DFT results

the Bethe-Salpeter equation (on r2SCAN's bands) run on PdBa3O4 (Cmcm, No. 63) finished: lowest singlet exciton binding energy from the Bethe–Salpeter equation = 0.679 eV, exciton singlet–triplet splitting = 396.4 meV, lowest bright exciton oscillator strength for optimally polarised light = 1.2 per nm³, total oscillator strength per unit volume of the lowest-energy bright exciton = 0.38 per nm³, energy of the first non-dark singlet exciton relative to the lowest singlet = 169 meV, energy offset ΔE of the lowest optically bright exciton from the lowest singlet state = 169 meV
the Bethe-Salpeter equation (on r2SCAN's bands) run on CdMg2S3 (P-3m1, No. 164) finished: lowest singlet exciton binding energy from the Bethe–Salpeter equation = 0.222 eV, energy of the first non-dark singlet exciton relative to the lowest singlet = 99 meV, exciton singlet–triplet splitting = 35.2 meV